compound, symmetry, system, functional, result, measured
BaVOF4, Fdd2, -, r2SCAN+U, average spin moment m_s per V site including the moments it induces 1 μ_B, -
ZnGaAsS, R3m, -, G0W0 with spin-orbit coupling, theoretical bandgap 2.0 eV, -
AgGaTe2, I-42d, +1.5% biaxial strain in the (001) plane, GLLB-SC, theoretical lowest direct band-gap energy E_dir 0.766 eV, "unstrained AgGaTe2 (chalcopyrite, I-42d): band gap = 1.32 eV (300 K)"
Mn4Cu2Ga2N, P4/mmm, -, DFT-r2SCAN, elastic stiffness constant C11 182 GPa; elastic stiffness constant C12 53.1 GPa; elastic stiffness constant C13 72.2 GPa; elastic stiffness constant C33 154 GPa; elastic stiffness constant C44 62.0 GPa; elastic stiffness constant C66 63.4 GPa, -
Ba2SiSe4, P21/m, "interstitial hydrogen atom, under the most favorable growth conditions for the defect", r2SCAN+rVV10 with HSE06 band edges, defect formation energy of the +1 charge state for E_F at the valence band edge 0.33 eV; defect formation energy of the -1 charge state for E_F at the valence band edge 3.50 eV, -
SrSc2In9, P4/mmm, -, DFT-r2SCAN, average QTAIM charge of Sr 1.22 e; average QTAIM charge of Sc 1.38 e; average QTAIM charge of In -0.44 e, -
YCuGe3, P2/m, -, DFT-r2SCAN, width of the energy range where the principal components of Re ε differ in sign 0.00 eV; avg. Im ε_inter for λ from 800 to 2500 nm 41, -
KAl9O14, P21/c, -, DFT-r2SCAN, ⟨V_Bader⟩(K) 18.5 Å³; ⟨V_Bader⟩(Al) 3.4 Å³; ⟨V_Bader⟩(O) 15.0 Å³, -